DFT results

With r²SCAN+U, we obtain for monoclinic RuCo2Li3O6 in C2/m, no. 12 a cell volume (Z = 2) of 221.8 Å³ and a volume per atom of 9.240 Å³.